{"compound": "Na₅Ge₂", "space_group": "R3̄m", "method": "DFT (PBEsol)", "C33 [GPa]": 52.51, "C44 [GPa]": 5.80, "Voigt-Reuss-Hill Poisson ratio ν_VRH": 0.286, "speed of sound (longitudinal, polycrystalline) [km s⁻¹]": 3.574, "S-wave velocity of the polycrystalline material [km s⁻¹]": 1.956, "Debye temperature derived from elastic moduli [K]": 226.8}
{"compound": "Pd₈Nb₂Ti", "space_group": "C2/m", "method": "DFT (r2SCAN)", "wavelength of the dip in reflectivity [nm]": 480, "reflectance at the local minimum of the reflection spectrum [%]": 56}
{"compound": "L12 AuCu₃", "method": "r2SCAN, from the Fermi surface", "⟨ωp⟩ [eV]": 7.58}
{"compound": "HgCuTeI", "space_group": "Pmma", "method": "HSE06+D3", "theoretical minimum direct band gap [eV]": 2.01, "theoretical band-gap energy (incl. SOC) [eV]": 1.81, "mass per unit volume [g/cm^3]": 7.20, "energy above the lowest-energy combination of other phases [meV atom⁻¹]": 39}
{"compound": "MgY₂Se₄ spinel", "system": "Zr incorporated on the Y sublattice, in the growth that favours it most", "method": "r2SCAN+rVV10 with HSE06 band edges", "remark": "further charges may be stable", "ΔEf(q = +1) with the Fermi energy at the VBM [eV]": -1.39, "ΔEf(q = 0) with the Fermi energy at the VBM [eV]": 0.33}
{"compound": "La₅BaS₈", "space_group": "I4̄", "method": "DFT (r2SCAN)", "remark": "metallic, and in good metals electrons carry most of the heat", "ratio of bulk modulus to shear modulus": 2.27, "longitudinal sound velocity vL [km s⁻¹]": 4.62, "transverse speed of sound [km s⁻¹]": 2.43, "average speed of sound [km s⁻¹]": 2.72, "Debye temperature [K]": 278, "lower limit of lattice thermal conductivity [W/(m·K)]": 0.62}
{"compound": "Ir₈Mn", "space_group": "I4/mmm", "method": "r2SCAN, from the Fermi surface", "⟨ωp⟩ [eV]": 5.70}
{"compound": "ZnCd₂S₃", "space_group": "Imm2", "method": "PET-OMAD-S (machine-learned potential)", "volume per atom [A^3/atom]": 22.7}
{"compound": "rhombohedral chromium(III) bromide", "method": "HSEsol", "magnetic moment [μB/atom]": 0.75, "observed": "saturation moment per atom 0.75 μB"}
{"compound": "In₅IrTh", "space_group": "P4/mmm", "method": "DFT (r2SCAN)", "minimum Ir–In interatomic distance [Å]": 2.77, "dNN(In–In) [Å]": 2.93, "minimum Th–In interatomic distance [Å]": 3.29}
{"compound": "(Ta₂O₅)₀.₄₀₈(TiO₂)₀.₃₃₈(SiO₂)₀.₂₅₄ glass", "method": "r2SCAN with HSE06's shift", "remark": "a learned potential made the glass", "theoretical Tauc gap energy ET [eV]": 4.388, "refractive index at 633 nm": 2.072}
{"compound": "xenotime yttrium orthophosphate(110) slab", "system": "terminated by 2 O, with YP beneath, from the bulk band edges", "method": "hybrid DFT (HSE06)", "surface electron affinity (EA) [eV]": 1.15}
{"compound": "hexagonal gallium(II) telluride", "system": "Te monovacancy, in the growth that favours it most", "method": "r2SCAN+rVV10 with HSE06 band edges", "ΔEf(q = +2) with the Fermi energy at the VBM [eV]": 2.92, "ΔEf(q = 0) with the Fermi energy at the VBM [eV]": 1.97, "ΔEf(q = -1) with the Fermi energy at the VBM [eV]": 2.41, "ΔEf(q = -2) with the Fermi energy at the VBM [eV]": 3.11}
{"compound": "Mg2Si2As3P", "space_group": "C2", "method": "DFT (r2SCAN)", "EPC constant λ at an n-type doping level of 0.1 electrons/atom (r2SCAN)": 1.12, "ω_log (r2SCAN, electron doping of 0.1 e/atom) [meV]": 12.6, "r2SCAN-based critical temperature for superconductivity in anisotropic theory under n-type doping of 0.1 electrons per atom [K]": 12.2, "r2SCAN superconducting transition temperature at a doping of 0.1 electrons per atom [K]": 12.0}
{"compound": "LaAlₓSc₁₋ₓO₃ (x = 0.25)/sodium tantalate, strained to LaAl₀.₂₅Sc₀.₇₅O₃ (001)", "method": "a dielectric-dependent hybrid with spin–orbit coupling", "remark": "this method failed a lab check: barrier for electrons", "CBM of NaTaO₃ relative to LaAl₀.₂₅Sc₀.₇₅O₃ [eV]": -2.254}
{"compound": "Ru₂CaP₂", "space_group": "I4/mmm", "system": "conduction-band electrons", "method": "r2SCAN with spin–orbit coupling", "remark": "The undoped crystal's own electrons and holes change the coefficient by 10 μV/K or more up to 10²¹ per cm³ at 300 K, up to 10²¹ at 600 K and up to 10²¹ at 900 K, and the second set's often at heavier doping and lower temperature too. Those values hang on the overlap, and on giving electrons and holes the same relaxation time. r2SCAN can close a real gap. HSE06 gives these bands no gap", "thermopower S with 1e+18 carriers/cm³ at 600 K [μV/K]": -2, "thermopower S with 1e+19 carriers/cm³ at 600 K [μV/K]": -2, "thermopower S with 1e+20 carriers/cm³ at 600 K [μV/K]": -1, "thermopower S with 1e+21 carriers/cm³ at 600 K [μV/K]": -1}